DFT results

Crystal & Symmetry & Theory & Result \\
\hline
BiCuOSe & P4/nmm & r2SCAN0 & unit cell volume 136.6 Å³; number of atoms in the cell 8; volume per atom 17.08 Å³ \\
intermetallic WRu4 & I4/m, #87 & r2SCAN meta-GGA & unit cell volume 140.2 Å³; number of atoms in the cell 10 \\
intermetallic LaRuIn5 & P4/mmm, #123 & PET-MAD-S 1.6 (machine-learned potential) & volume of the unit cell 167.3 Å³; number of formula units Z 1 \\
ordered KTa0.5Nb0.5O3 & R3m, #160 & r2SCAN meta-GGA & conventional cell volume (hexagonal axes, 30 atoms) 386.0 Å³; volume per atom 12.87 Å³ \\
intermetallic Li3YBi2 & P-3m1, #164 & r2SCAN meta-GGA & unit cell volume 136.1 Å³; number of formula units Z 1 \\
TeOF2 & Cmcm, #63 & r2SCAN meta-GGA & unit cell volume (Z = 4) 221.3 Å³ \\
calcium tungsten oxide Ca2WO5 & P21/c, #14 & HSE06 hybrid DFT & cell volume 411.8 Å³; number of formula units Z 4; volume per atom 12.87 Å³ \\
intermetallic CoPt2Cu & P4/mmm, #123 & HSE06 hybrid DFT & cell volume (4 atoms) 55.69 Å³ \\
manganese nickel silicide MnNi3Si8 & Pm-3m, #221 & r2SCAN meta-GGA & cell volume 156.2 Å³; number of formula units Z 1; volume per atom 13.02 Å³ \\
indium gallium antimonide InGa2Sb3 & Imm2, #44 & r2SCAN meta-GGA & unit-cell volume 370.6 Å³; number of atoms in the cell 12; volume per atom 30.89 Å³ \\
Rb2AuInBr6 & Fm-3m & DFT (PBE) & unit cell volume 1368 Å³; number of atoms in the cell 40 \\
δ-LiV2O5 & Cmcm & PBE0 & unit cell volume 402.6 Å³; number of formula units Z 4 \\
scandium titanium selenide Sc2TiSe4 & C2/m, #12 & r2SCAN meta-GGA & volume of the unit cell (Z = 2) 317.1 Å³; volume per atom 22.65 Å³ \\
GeSeS & P21/c, #14 & r2SCAN+rVV10 & conventional cell volume 1351 Å³; number of formula units Z 16; volume per atom 28.14 Å³ \\
Ta2Ni3Ga & P63/mmc & r2SCAN meta-GGA & cell volume (Z = 2) 158.5 Å³ \\
YBCO (Ba2YCu3O7) & - & r2SCAN meta-GGA & volume of the unit cell (13 atoms) 172.0 Å³ \\